Calculated properties

r2SCAN+U gives cubic NaCu$_3$Os$_4$O$_{12}$ (Im$\bar{3}$, No. 204) a maximum local magnetic moment of 0.91 μ_B, a spontaneous magnetization of 0.00 T, a magnitude of the spin polarisation of the Fermi-level density of states of 0.00 % and an energy gain of the FM state over the most stable alternative spin configuration of -22.3 meV per magnetic atom.
r2SCAN+rVV10 predicts that cubic Pb$_{31}$BiTe$_{32}$ (Pm$\bar{3}$m, No. 221) (remark: the magnetic order is undecided) has a maximum local magnetic moment of 0.07 μ_B, a spontaneous magnetization of 0.00 T, a magnitude of the spin polarisation of the Fermi-level density of states of 10 % and an energy gain of the FM state over the most stable alternative spin configuration of 1 meV per magnetic atom.